## Sr5Sb4 (Cmce)
r2SCAN+rVV10 results
m*<sub>h</sub>,∥c: 0.37 m_0
effective hole mass parallel to b: 0.64 m_0
hole effective mass along a: 6.0 m_0

## baddeleyite-type hafnium(IV) oxide, Ti–N complex (Ti<sub>Hf</sub>–N<sub>i</sub>)
r2SCAN results
remark: Ti_Hf–N_i(-3) can rearrange into a lower defect; a lower state of Ti_Hf–N_i(-4) may be missing; Ti_Hf–N_i can rearrange into a lower defect
transition level ε(3−/4−) measured from the VBM: 4.18 eV

## Sn<sub>4</sub>Rh<sub>5</sub>Ca<sub>2</sub> (Fmmm)
r2SCAN results
imaginary part of the interband dielectric function at 3 eV: 8.3
imaginary part of the interband dielectric function at 5 eV: 6.4

## Rh<sub>14</sub>FeSc (P4/mmm)
r2SCAN results
electric field gradient (EFG) V<sub>zz</sub> at scandium nuclei: -0.20 ×10²¹ V/m²
asymmetry parameter η of the Sc EFG tensor: 0.00
Sc quadrupolar coupling constant C<sub>Q</sub> (absolute value): 1.08 MHz
frequency of the uppermost Sc NQR line: 0.231 MHz
electric field gradient (EFG) V<sub>zz</sub> at iron nuclei: -0.46 ×10²¹ V/m²
asymmetry parameter η of the Fe EFG tensor: 0.00

## AuSr<sub>3</sub>Ba (Pm-3m)
r2SCAN results
bulk modulus B: 19 GPa

## ErSi/Si(100) metal-semiconductor junction, with C segregation
r2SCAN with HSE06 band edges results
remark: this method failed its lab check; 4f levels left out
Schottky barrier height for electrons: 0.43 eV
Schottky barrier height for holes: 0.69 eV

## Rh<sub>6</sub>NbTi<sub>5</sub> (Immm)
r2SCAN results
imaginary part of the interband dielectric function at 3 eV: 23
imaginary part of the interband dielectric function at 5 eV: 12

## γ-InSe (R3m)
HSE06+D3 results
cell volume per atom: 30.1 Å^3/atom

## B6O (R-3m), at 600 K
r2SCAN results
lattice heat conductivity: 77 W/m·K
κ<sub>L</sub> (isotopically pure): 84 W/m·K
phonon thermal conductivity for a grain size of 100 nm: 35 W/m·K
lattice heat diffusivity: 18 mm²/s
volumetric heat capacity at constant volume: 4.31 MJ/(m³ K)
heat-capacity-weighted anharmonic linewidth-to-frequency ratio in percent: 0.37

## BaSi<sub>7</sub>P<sub>10</sub> (P1)
r2SCAN results
hole Fröhlich coupling constant: 0.90
electron Fröhlich coupling constant: 0.46

## FeSbSe (Pmn2<sub>1</sub>)
r2SCAN results
calculated bandgap: 0.00 eV

## BiPbKCl<sub>6</sub> (P-31c)
r2SCAN+rVV10 results
cell volume per atom: 32.6 Å^3/atom

## α-Al2O3 (R-3c), La on Al's site next to a vacancy of O
HSE06 results
total magnetic moment in charge state +2: 0 Bohr magnetons
total magnetic moment in charge state +1: 1 Bohr magnetons
total magnetic moment in charge state 0: 0 Bohr magnetons
total magnetic moment in charge state -1: 1 Bohr magnetons

## C<sub>14</sub>H<sub>14</sub>Br<sub>2</sub>O<sub>2</sub>Se (P-1)
r2SCAN+rVV10 results
m<sub>e</sub>* (DOS): 7.5 m_0
effective conduction band density of states (300 K): 5.2e+20 cm⁻³
ΔE to next CB: 0.01 eV
effective hole mass: 11 m_0
DOS effective mass m*<sub>DOS</sub> (holes): 12 m_0
VB effective density of states at 300 K: 9.9e+20 cm⁻³

## CaGe<sub>3</sub>S<sub>4</sub> (Cmcm)
r2SCAN shifted to the HSE06 gap results
refractive index along the a axis at 589 nm: 4.04
refractive index at 589 nm for light polarized along b: 3.91
refractive index along the c axis at 589 nm: 4.60

## Al<sub>5</sub>Sc<sub>3</sub>O<sub>12</sub> (Ia-3d), (110) surface plane
r2SCAN results
γ<sub>surf</sub>: 2.19 J/m2